First-principles data

2H-gallium monophosphide, Ga<sub>P</sub> center by r2SCAN with HSE06 band edges => zero phonon line (hole capture at charge -2) 1.19 eV, relaxation energy (hole capture at charge -2) 0.21 eV, mean phonon energy (hole capture at charge -2) 29 meV, lower bound on the Huang Rhys factor (hole capture at charge -2) 7.4, classical barrier to nonradiative capture (hole capture at charge -2) 1.12 eV, emission peak if radiative (hole capture at charge -2) 0.98 eV
BaV2TeO8 (P21/c), La on Ba's site by r2SCAN with HSE06 band edges (remark: further charges may be stable) => zero phonon line (hole capture at charge 0) 2.54 eV, relaxation energy (hole capture at charge 0) 0.99 eV, mean phonon energy (hole capture at charge 0) 69 meV, emission peak if radiative (hole capture at charge 0) 1.55 eV, emission width at 300 K (hole capture at charge 0) 0.66 eV
CdCu<sub>2</sub>GeSe<sub>3</sub>Te (#8), Co<sub>Cu</sub> center by r2SCAN+rVV10 with HSE06 band edges (remark: further charges may be stable) => zero phonon line (hole capture at charge 0) 0.55 eV, relaxation energy (hole capture at charge 0) 0.16 eV, mean phonon energy (hole capture at charge 0) 15 meV, lower bound on the Huang Rhys factor (hole capture at charge 0) 10.7, classical barrier to nonradiative capture (hole capture at charge 0) 0.23 eV, emission peak if radiative (hole capture at charge 0) 0.39 eV
BiCa<sub>2</sub>O<sub>6</sub>V (#36), Si<sub>V</sub> center by r2SCAN with HSE06 band edges (remark: further charges may be stable) => zero phonon line (electron capture at charge 0) 3.45 eV, relaxation energy (electron capture at charge 0) 1.32 eV, mean phonon energy (electron capture at charge 0) 61 meV, lower bound on the Huang Rhys factor (electron capture at charge 0) 21.8, classical barrier to nonradiative capture (electron capture at charge 0) 0.86 eV, emission peak if radiative (electron capture at charge 0) 2.13 eV
La<sub>4</sub>O<sub>8</sub>Si (#62), La<sub>i</sub> center by r2SCAN with HSE06 band edges (remark: further charges may be stable) => zero phonon line (hole capture at charge +2) 3.91 eV, relaxation energy (hole capture at charge +2) 0.70 eV, emission peak if radiative (hole capture at charge +2) 3.21 eV, emission width at 300 K (hole capture at charge +2) 0.52 eV
4H-SiC (P63mc), Fe on C's site, site 2a at 0 0 0.19 by HSE06 hybrid DFT (remark: further charges may be stable) => zero phonon line (hole capture at charge 0) 1.91 eV, relaxation energy (hole capture at charge 0) 0.50 eV, mean phonon energy (hole capture at charge 0) 71 meV, lower bound on the Huang Rhys factor (hole capture at charge 0) 7.0, emission peak if radiative (hole capture at charge 0) 1.41 eV
CaCN2 (R-3m), interstitial Ca by r2SCAN with HSE06 band edges (remark: further charges may be stable) => zero phonon line (hole capture at charge +1) 2.49 eV, relaxation energy (hole capture at charge +1) 0.68 eV, mean phonon energy (hole capture at charge +1) 76 meV, lower bound on the Huang Rhys factor (hole capture at charge +1) 9.0, classical barrier to nonradiative capture (hole capture at charge +1) 1.19 eV, emission peak if radiative (hole capture at charge +1) 1.80 eV
wurtzite aluminium nitride, Na<sub>Al</sub> center by DD-RSH-CAM => zero phonon line (electron capture at charge -1) 3.87 eV, relaxation energy (electron capture at charge -1) 0.88 eV, mean phonon energy (electron capture at charge -1) 79 meV, lower bound on the Huang Rhys factor (electron capture at charge -1) 11.2, classical barrier to nonradiative capture (electron capture at charge -1) 2.54 eV, emission peak if radiative (electron capture at charge -1) 2.99 eV
B<sub>2</sub>O<sub>6</sub>TiZn (#14), Ti<sub>Zn</sub> center by r2SCAN with HSE06 band edges (remark: further charges may be stable) => zero phonon line (hole capture at charge +1) 3.03 eV, relaxation energy (hole capture at charge +1) 0.88 eV, mean phonon energy (hole capture at charge +1) 90 meV, lower bound on the Huang Rhys factor (hole capture at charge +1) 9.7, emission peak if radiative (hole capture at charge +1) 2.15 eV
lithium orthoantimonate (#13), Sb<sub>Li</sub> center, 2e Wyckoff site, (x, y, z) = (0, 0.07, 0.25) by r2SCAN with HSE06 band edges (remark: further charges may be stable) => zero phonon line (hole capture at charge +3) 2.69 eV, relaxation energy (hole capture at charge +3) 1.55 eV, mean phonon energy (hole capture at charge +3) 66 meV, lower bound on the Huang Rhys factor (hole capture at charge +3) 23.6, classical barrier to nonradiative capture (hole capture at charge +3) 0.21 eV, emission peak if radiative (hole capture at charge +3) 1.14 eV
beta-strontium carbodiimide, Sr<sub>i</sub> center by r2SCAN with HSE06 band edges (remark: further charges may be stable) => zero phonon line (electron capture at charge +2) 2.23 eV, relaxation energy (electron capture at charge +2) 1.48 eV, mean phonon energy (electron capture at charge +2) 25 meV, classical barrier to nonradiative capture (electron capture at charge +2) 0.09 eV, emission peak if radiative (electron capture at charge +2) 0.75 eV, emission width at 300 K (electron capture at charge +2) 0.68 eV
Cs2CdSn3Se8 (P212121), Cs on Cd's site by r2SCAN+rVV10 with HSE06 band edges => zero phonon line (electron capture at charge 0) 0.99 eV, relaxation energy (electron capture at charge 0) 0.58 eV, mean phonon energy (electron capture at charge 0) 18 meV, lower bound on the Huang Rhys factor (electron capture at charge 0) 32.2, classical barrier to nonradiative capture (electron capture at charge 0) 0.07 eV